DFT results

HfTa2WO10 (P4), on the lattice of HfV2WO10 | HSE06 | calculated band gap E$_{g}$ 3.15 eV
CaSnF$_{6}$ (Fm-3m, #225), free carriers (electrons) | r2SCAN with spin–orbit coupling | S at carrier concentration 1e+18 cm⁻³ and T = 300 K -455 μV/K | S at carrier concentration 1e+19 cm⁻³ and T = 300 K -261 μV/K | S at carrier concentration 1e+20 cm⁻³ and T = 300 K -97 μV/K | S at carrier concentration 1e+21 cm⁻³ and T = 300 K -23 μV/K
NbMoS$_{3}$ (P2$_{1}$/m, #11) | r2SCAN | unscreened Drude plasma energy 2.73 eV | lowest principal unscreened plasma frequency 0.79 eV | lowest plasmon energy ħω_pl 22.36 eV | solar absorptance of an opaque sample 59 % | daylight transmittance of a 10 nm film 38 % | hyperbolic bandwidth 0.22 eV
W3Mo9Ge4 (Pm) | r2SCAN | ρλ along the worst axis 12.1 ×10⁻¹⁶ Ω m²
Sr$_{4}$Fe$_{3}$WO$_{12}$ (P4/mmm, #123) | r2SCAN+U | shortest Fe–O distance 1.89 angstrom | shortest W–O distance 1.90 angstrom | shortest Sr–O distance 2.70 angstrom
AgBiSnS$_{3}$ (P2$_{1}$/m, #11) | r2SCAN with spin–orbit coupling (remark: The undoped crystal's own electrons and holes change the coefficient by 10 μV/K or more up to 10¹⁸ per cm³ at 900 K, and the second set's often at heavier doping and lower temperature too. Those values hang on the gap, and on giving electrons and holes the same relaxation time. r2SCAN usually makes a gap too narrow. HSE06 gives these bands a gap of 1.23 eV) | undoped electrical conductivity over relaxation time at 600 K 0.0011 ×10¹⁸ per Ω m s | undoped electrical conductivity over relaxation time at 900 K 0.041 ×10¹⁸ per Ω m s
C$_{4}$H$_{2}$N$_{5}$NaO (P2$_{1}$/c, #14) | r2SCAN+rVV10 shifted to the HSE06 gap | E$_{onset}$ (direct absorption, α = 1/μm) 5.13 eV | calculated excess of the optical onset over the energy gap 0.08 eV | E$_{onset}$ (direct absorption, α = 10/μm) 5.16 eV | optical absorption coefficient for vertical transitions at a wavelength of 589 nm 0.00 per μm | photovoltaic efficiency limit of a 0.5 μm film from direct optical transitions 0.0 %
aluminum tetraoxycarbide (Cmc2$_{1}$, #36), +0.75% axial strain in the [001] direction | CHGNet 0.3.0 (machine-learned potential) | lowest zone-centre optic mode frequency (negative when imaginary) 114.2 1/cm